We ran r2SCAN on Y3Ca2Ge3 (#193) and found that its Fermi velocity is 3.12 10⁵ m/s.
We ran r2SCAN on ScZr3Cd4 (I4/mmm) and found that its Fermi velocity is 2.63 10⁵ m/s.
We ran r2SCAN on BeMo3Hf3As2 (#189) and found that its Fermi velocity is 1.92 10⁵ m/s.
We ran r2SCAN on In4Ti3 (#127) and found that its Fermi velocity is 2.75 10⁵ m/s.
When L12 SnPt3 (#221) is calculated with r2SCAN, the Fermi velocity is 3.37 10⁵ m/s.